First-principles data

r2SCAN predicts that tetragonal CaY4Al5 (P4/mmm, No. 123) has an energy above the convex hull of 73 meV atom⁻¹, a cohesive energy of the solid of 4.04 eV per atom, a total density of states (TDOS) at EF of 0.40 per eV per atom, a γ_band of 9.4 mJ/(mol K²) and a theoretical density of 3.71 g/cm³. r2SCAN predicts that ScGa (P4/mmm) has an energy above the convex hull of 48 meV atom⁻¹, a cohesive energy of the solid of 4.07 eV per atom, a total density of states (TDOS) at EF of 0.53 per eV per atom, a γ_band of 2.48 mJ/(mol K²) and a theoretical density of 5.12 g/cm³.